With r²SCAN, we obtain for FeNi5Pd6 [P2/m] a V/N of 13.1 Å3/atom.
With r²SCAN, we obtain for CaLa3Sn12 [P4/mmm] an intraband plasma frequency of 5.99 eV, a root-mean-square Fermi velocity of 8.28 ×10⁵ m/s, a ρ0λ product of 12.5 ×10⁻¹⁶ Ω m², a smallest principal plasma frequency of 5.90 eV, a largest principal plasma frequency of 6.15 eV and a ρλ product along the best axis of 12.0 ×10⁻¹⁶ Ω m².
With r²SCAN, we obtain for As4Hf2Pd4Ti [Pm] an elastic stiffness C46 of -0.9 GPa.
With r²SCAN, we obtain for Sr2NiPt2 [Immm] an elastic stiffness C11 of 158 GPa, an elastic stiffness C12 of 74.0 GPa, an elastic stiffness C13 of 39.3 GPa, an elastic stiffness C22 of 157 GPa, an elastic stiffness C23 of 43.5 GPa and an elastic stiffness C33 of 125 GPa.
Calculations on the Tm_In defect in ordered In0.125Ga0.875N [Cm] (atomic chemical potentials pinned by the products of host decomposition) with r²SCAN with HSE06 band edges yield a ΔHf (EF = E_VBM + Eg/2) of 1.08 eV.
With r²SCAN, we obtain for Al3Fe4Ge [I4/mmm] a total magnetic moment per atom of 0.00 μB/atom.
With r²SCAN, we obtain for Cu2MgSiSe3S [Cm] an E_hull of 20 meV atom⁻¹, an atomization energy per atom of 3.78 eV/atom and a mass per unit volume of 4.43 g/cc.
With r²SCAN+rVV10, we obtain for Bi2S5Sn2 [P-3m1] a B0 of 41 GPa.
With r²SCAN, we obtain for Ruddlesden–Popper O7Sn2Sr3 (100) [Cmc21] an E_vac − E_VBM of 4.37 eV.
With r²SCAN+rVV10, we obtain for C6H6LaNO8S [P-1] an elastic stiffness C11 of 79.9 GPa, an elastic stiffness C12 of 17.0 GPa, an elastic stiffness C13 of 18.4 GPa, an elastic stiffness C22 of 83.3 GPa, an elastic stiffness C23 of 21.0 GPa and an elastic stiffness C33 of 104 GPa.
Calculations on Cu3Te2Se [Imm2] with r²SCAN yield an optical absorption per unit volume of a small spherical particle in water between 400 and 700 nm of 54 μm²/μm³ and an optical absorption per unit volume of a small spherical particle in water between 700 and 1350 nm of 3.9 μm²/μm³.
Calculations on Cl6GaK2Y [R3] with r²SCAN+rVV10 yield an E_hull of 98 meV atom⁻¹, an atomization energy per atom of 3.86 eV/atom and a mass per unit volume of 2.45 g/cc.
Calculations on AlCa2NbO6 (010) [P21/c] (t_film = 5.4 Å) with HISS yield a surface electron affinity of 1.24 eV.
With r²SCAN+rVV10, we obtain for La2Mo2Te5 [P21/m] a mass per unit volume of 6.50 g/cc, an energy relative to competing phases of 49 meV atom⁻¹, an atomization energy per atom of 4.78 eV/atom and a N(EF) of 0.19 per eV per atom.
Calculations on IrRh2Ti [P4/mmm] with r²SCAN yield a V/N of 14.1 Å3/atom.
Calculations on InSe [I4/mcm] with M05-2X (remark: doubtful) yield a theoretical bandgap energy of 2.72 eV. Measurements on InSe (ε and β) find a band gap of 1.25 eV (298 K, direct, approximate).
With r²SCAN+rVV10, we obtain for Au2NaSb2 [C2/m] a N(EF) including spin-orbit coupling of 0.22 per eV per atom.
Calculations on La4PtSn [P21/m] with r²SCAN yield an EFG tensor eigenvalue Vzz for Sn of -8.41 ×10²¹ V/m².
With r²SCAN, we obtain for FeIrO6Sr [P312] a phonon MFP at 50% of cumulative κL at 300 K from the Boltzmann transport equation with r2SCAN of 25.1 nm and a four-phonon (4ph) share of scattering among the phonons responsible for heat transport at 300 K from the Peierls–Boltzmann equation in r2SCAN of 5.9 %.
Calculations on BiInPt6 [P4/mmm] with r²SCAN yield an EFG tensor eigenvalue Vzz for In of -0.61 ×10²¹ V/m², an electric field gradient asymmetry η at the indium nucleus of 0.00, a magnitude of the In quadrupole coupling constant of 11.3 MHz, a highest-frequency In NQR line of 1.88 MHz, an EFG tensor eigenvalue Vzz for Bi of 5.26 ×10²¹ V/m² and an electric field gradient asymmetry η at the bismuth nucleus of 0.00.
With r²SCAN+rVV10, we obtain for (C6H10N2)(ClO4)2 [P-1] an E_hull of 717 meV atom⁻¹, an atomization energy per atom of 3.96 eV/atom and a mass per unit volume of 1.93 g/cc.
Calculations on Co2Ge2In [P-3m1] with PET-OMat-S (machine-learned potential) (remark: without LO-TO splitting) yield a highest Γ-point phonon frequency of 313 1/cm.
Calculations on Br6GeRb4 [R-3c] with r²SCAN+rVV10 yield a conduction-band density-of-states effective mass of 3.9 m0, a conduction band effective density of states Nc at 300 K of 1.9e+20 per cm³, an energy distance from the lowest conduction band to the next of 0.00 eV, a mh* of 4.7 m0, a DOS effective mass m*_DOS (holes) of 5.7 m0 and an effective density of states at the valence band edge at 300 K of 3.4e+20 per cm³.
With DFT (r²SCAN+U), we obtain for Cu3FeO9Rh4 [P-6m2] (start: r²SCAN+U) a Hubbard-corrected r2SCAN band gap underlying one-shot GW of 0.82 eV.